Computed values

Sr$_{2}$TiIrS$_{6}$ in I4/m was studied in MACE-MPA-0 (machine-learned potential), where its volume of the unit cell equals 420.9 Å³ and its number of atoms in the cell equals 20. SrHgPCl in Pmm2 was studied in MACE-MPA-0 (machine-learned potential), where its volume of the unit cell equals 120.8 Å³ and its number of atoms in the cell equals 4. Within DFT-PBE, CsTlPb$_{2}$F$_{6}$ in R3 is found to have a volume of the unit cell (hexagonal axes, 30 atoms) of 675.9 Å³. Nb5Ag in Cmmm was studied in DFT (r2SCAN), where its volume of the unit cell equals 214.1 Å³, its number of formula units Z equals 2 and its volume per atom equals 17.84 Å³. Pb5ZnSe3Te3 in P3m1 was studied in MACE-MPA-0 (machine-learned potential), where its volume of the unit cell (12 atoms) equals 378.0 Å³ and its volume per atom equals 31.50 Å³. Within r2SCAN+rVV10, K$_{2}$CeCdS$_{4}$ in P2/m is found to have a volume of the unit cell (8 atoms) of 203.1 Å³. Li$_{2}$CaI$_{4}$ in P$\bar{4}$2m was studied in PET-OMAD-S (machine-learned potential), where its volume of the unit cell (7 atoms) equals 268.9 Å³. Within DFT-PBEsol, ZnSnO3 in C2/m is found to have a volume of the unit cell (Z = 4) of 268.3 Å³. IrF3 in R-3c was studied in r2SCAN+rVV10, where its volume of the unit cell (hexagonal axes, 24 atoms) equals 282.7 Å³ and its volume per atom equals 11.78 Å³. La$_{6}$OsO$_{12}$ in R$\bar{3}$ was studied in DFT (r2SCAN), where its volume of the unit cell (hexagonal axes, Z = 3) equals 913.1 Å³. Within vdW-DF-cx, LiMgAuSn in F$\bar{4}$3m is found to have a volume of the unit cell (16 atoms) of 297.7 Å³. Within MACE-MPA-0 (machine-learned potential), CsLiTa$_{2}$O$_{6}$ in Amm2 is found to have a volume of the unit cell of 274.3 Å³ and a number of formula units Z of 2. Within DFT (r2SCAN), Cr2Mn3Ga in P4/mmm is found to have a volume of the unit cell (6 atoms) of 86.16 Å³. Within HISS, Y$_{2}$AsN in P4/mmm is found to have a volume of the unit cell (Z = 1) of 79.35 Å³. L10 NiCu was studied in WC, where its volume of the unit cell (Z = 1) equals 21.60 Å³. Within DFT (r2SCAN), TiGaAl2 in I4/mmm is found to have a volume of the unit cell (8 atoms) of 124.9 Å³. Within r2SCAN+U, Rb3VF5 in P63/mcm is found to have a volume of the unit cell (18 atoms) of 321.5 Å³. CdI2-type germanium diiodide in P$\bar{3}$m1 was studied in B3LYP (remark: it relaxed far from the starting structure), where its volume of the unit cell (3 atoms) equals 191.4 Å³. Within DFT (r2SCAN), Mg$_{3}$NbO$_{4}$ in Cmmm is found to have a volume of the unit cell (Z = 2) of 156.8 Å³. Within DFT (r2SCAN), La$_{2}$Pd$_{2}$Cu$_{3}$ in C2/m is found to have a volume of the unit cell (Z = 2) of 281.8 Å³. LiSrHfNbO$_{6}$ in F$\bar{4}$3m was studied in DFT (r2SCAN), where its volume of the unit cell equals 521.2 Å³, its number of formula units Z equals 4 and its volume per atom equals 13.03 Å³. Within TM, Mg$_{2}$PtCu in P4/mmm is found to have a volume of the unit cell (Z = 1) of 60.39 Å³. CrAs3O6 in Ima2 was studied in r2SCAN+U, where its volume of the unit cell equals 564.4 Å³ and its number of atoms in the cell equals 40. GaBiS$_{2}$ in R$\bar{3}$m was studied in DFT (r2SCAN), where its volume of the unit cell (hexagonal axes, 12 atoms) equals 285.4 Å³. AlGa3As4 in Cm was studied in GFN1-xTB (tight binding), where its volume of the unit cell equals 374.6 Å³, its number of formula units Z equals 2 and its volume per atom equals 23.41 Å³. Nb$_{6}$GaTe in Pm$\bar{3}$ was studied in DFT (r2SCAN), where its volume of the unit cell (8 atoms) equals 142.3 Å³. BAl$_{3}$AsSb$_{3}$ in R3m was studied in DFT-PBEsol, where its volume of the unit cell (hexagonal axes) equals 592.5 Å³, its number of atoms in the cell equals 24 and its volume per atom equals 24.69 Å³. NaMn$_{2}$F$_{6}$ in P321 was studied in PBE+U, where its volume of the unit cell (Z = 3) equals 357.8 Å³. orthorhombic palladium diselenide was studied in BEEF-vdW, where its volume of the unit cell equals 292.3 Å³ and its number of atoms in the cell equals 12. Within DFT (LDA), cubic K2SnBr6 in Fm-3m is found to have a volume of the unit cell (36 atoms) of 1078 Å³. Within SevenNet-l3i5 (machine-learned potential), calcium iridate in Pnma is found to have a volume of the unit cell (Z = 4) of 236.2 Å³. MoReIrGe in F$\bar{4}$3m was studied in rSCAN, where its volume of the unit cell (Z = 4) equals 235.9 Å³.